First-principles data

Formula, Space group, Case, Functional, Remark, Result, experimental value
kagome-staircase Ni3V2O8, -, -, r2SCAN+U, -, specific heat at constant volume at 298 K 0.588 J g⁻¹ K⁻¹, -
monoclinic Hf1 O4 Sn2, P21/c, -, hybrid DFT (HSE06), -, calculated band gap Eg 1.3 eV, -
AgZnPS4, Pna21, "N on S's site, site 4a at 0.11 0.75 0.33", r2SCAN with HSE06 band edges, further charges may be stable, unpaired electron count at charge 0 1; unpaired electron count at charge -1 0.00, -
L12 ScGa3, Pm-3m, -, DFT (r2SCAN), -, elastic stiffness C11 147 GPa; elastic stiffness C12 51.4 GPa; elastic stiffness C44 35.6 GPa, -
tetragonal Mn1 Nb1 Pt6, P4/mmm, -, DFT (r2SCAN), -, heat of formation -0.7 eV atom⁻¹, -
rhombohedral ordered SnS0.25Se0.25Te0.5, R3m, under biaxial strain of +2.4% in the (11-20) plane, optB88-vdW, "doubtful: the cells may differ in a second way, such as a distortion that only some of them made, so their differences needn't come from the stated change", calculated lowest direct bandgap 0.423 eV, -
rock-salt CaO, Fm-3m, -, HSE06+D3, -, unit-cell edge length a 4.738 Å, a = 4.811 Å
Mg2SnF6, P-31m, -, DFT (r2SCAN), -, calculated band gap Eg 4.7 eV, -
monoclinic ZrO2, -, complex formed by nitrogen incorporated on the oxygen sublattice and silicon incorporated on the zirconium sublattice (NO–SiZr), hybrid DFT (HSE06), N_O–Si_Zr(+5) can rearrange into a lower defect; N_O–Si_Zr(+5) may not be converged, total magnetisation (charge state +5) 0 Bohr magnetons, -
orthorhombic Fe1 Rh5 V2, Pbam, -, DFT (r2SCAN), -, heat of formation -0.4 eV atom⁻¹, -
BaMg2AsSb, P3m1, -, PBEsol+D3, -, heat of formation -0.9 eV atom⁻¹, -
cubic Co1 Fe1 Nb6, Pm-3, -, DFT (r2SCAN), -, number of 4d electrons per niobium atom in filled states 4.3; occupied Nb 4d band center relative to the Fermi level -2.09 eV; number of 3d electrons per cobalt atom in filled states 7.7; occupied Co 3d band center relative to the Fermi level -2.25 eV; number of 3d electrons per iron atom in filled states 6.6; occupied Fe 3d band center relative to the Fermi level -2.51 eV, -
monoclinic Ba2 S7 Si2 Zn1, C2/c, -, r2SCAN+rVV10, -, E_hull 12 meV/atom; cohesive energy per atom 4.58 eV atom⁻¹; volumetric mass density 3.42 g/cm3, -
CsAlVF6, Imma, -, r2SCAN with spin–orbit coupling, -, μ_orb of V (spins ∥ b) -0.027 Bohr magnetons; μ_orb of V (spins ∥ c) -0.026 Bohr magnetons, -
trigonal Ba2 Ni1 O6 Os1, P-3m1, -, r2SCAN+U, -, optical reflectivity R at 450 nm 27 %; optical reflectivity R at 550 nm 23 %; optical reflectivity R at 633 nm 20 %; optical reflectivity R at 650 nm 20 %, -
Cu2Al2Se3S, C2, -, DFT (r2SCAN), -, bulk modulus divided by modulus of rigidity 2.29; longitudinal acoustic velocity 5.16 km s⁻¹; transverse wave speed cT 2.71 km s⁻¹; vm 3.03 km s⁻¹; Debye temp. 328 K; lower limit of lattice thermal conductivity 0.78 W m⁻¹ K⁻¹, -
filled skutterudite LaRu4Sb12, -, -, DFT (r2SCAN), -, unit-cell edge length a 9.341 Å, "a = 9.278 Å (filled skutterudite, high-pressure synthesis)"
tetragonal Ge3 La2 P1 Ru4, P4mm, -, DFT (r2SCAN), -, number of 5d electrons per lanthanum atom in filled states 2.0; occupied La 5d band center relative to the Fermi level -2.82 eV; number of 4f electrons per lanthanum atom in filled states 0.2; occupied La 4f band center relative to the Fermi level -1.95 eV; number of 4d electrons per ruthenium atom in filled states 7.5; occupied Ru 4d band center relative to the Fermi level -2.47 eV, -
hexagonal B2 Os3 U1, P6/mmm, -, DFT (r2SCAN), -, shear elastic modulus 166 GPa; E 420 GPa; Poisson's coefficient ν 0.26; volumetric mass density 17.5 g/cm3; bulk modulus of elasticity 294 GPa; universal anisotropy index A^U 0.01, -
Ga2AlPAs2, P3m1, -, DFT (PBEsol), without LO-TO splitting, highest optical phonon frequency at Γ 412 cm^-1, -
rhombohedral La1 Nb3 O12 Sr3, R3, -, DFT (r2SCAN), -, E_hull 5 meV/atom; cohesive energy per atom 6.58 eV atom⁻¹; volumetric mass density 5.71 g/cm3, -
hexagonal As1 Na1 O4 Zn1, P63, -, DFT (r2SCAN), -, elastic stiffness C11 97.4 GPa; elastic stiffness C12 45.3 GPa; elastic stiffness C13 18.1 GPa; elastic stiffness C33 56.0 GPa; elastic stiffness C44 20.8 GPa, -
orthorhombic P1 S1 Se2 Tl1, Immm, -, r2SCAN+rVV10, -, E_hull 7 meV/atom; cohesive energy per atom 3.18 eV atom⁻¹; volumetric mass density 5.38 g/cm3; formation energy with SOC -0.273 eV atom⁻¹, -
tetragonal Ga1 Pt4 Sn1, P4/mmm, -, DFT (r2SCAN), -, density of states at the Fermi level with spin-orbit coupling 0.32 per eV per atom, -
MnCo2ZnN, P4/mmm, -, DFT (r2SCAN), -, position of the reflectivity dip 450 nm; reflectivity at the dip 39 %, -
monoclinic N6 Sc5 Y1, C2/m, "(131)-oriented surface, outermost layer N6 Sc5 Y1, subsurface N6 Sc5 Y1, from the bulk band edges", DFT (r2SCAN), -, surface IP 3.6 eV, -
Y2Fe5C4, Fmmm, -, DFT (r2SCAN), -, mean imaginary part of the interband dielectric function from 800 to 2500 nm 27, -
Cs3TlMn2Cl8, P-3m1, -, r2SCAN+U+rVV10, -, magnitude of the Mn spin magnetic moment with spin-orbit coupling 4.27 Bohr magnetons, -
cubic Ir1 Li1 Mg2, Fm-3m, -, DFT (r2SCAN), -, number of 5d electrons per iridium atom in filled states 8.8; occupied Ir 5d band center relative to the Fermi level -2.00 eV, -
La2Co3Ga, Fmmm, -, DFT (r2SCAN), -, heat of formation -0.1 eV atom⁻¹, -
half-Heusler TaPtGa, -, holes, r2SCAN with spin–orbit coupling, "The undoped crystal's own electrons and holes change the coefficient by 10 μV/K or more up to 10¹⁸ per cm³ at 900 K, and the second set's often at heavier doping and lower temperature too. Those values hang on the gap, and on giving electrons and holes the same relaxation time. HSE06 gives these bands a gap of 1.49 eV", Seebeck coefficient S at T = 300 K and doping concentration 1e+18 cm⁻³ 556 μV K⁻¹; Seebeck coefficient S at T = 300 K and doping concentration 1e+19 cm⁻³ 359 μV K⁻¹; Seebeck coefficient S at T = 300 K and doping concentration 1e+20 cm⁻³ 175 μV K⁻¹; Seebeck coefficient S at T = 300 K and doping concentration 1e+21 cm⁻³ 64 μV K⁻¹, -
"largely disordered Y3Rh on top of ZrO2, with 7 O/nm² at the interface", -, -, r2SCAN with HSE06 band edges, a learned potential made the glass; doubtful, p-type barrier height 4.424 eV, -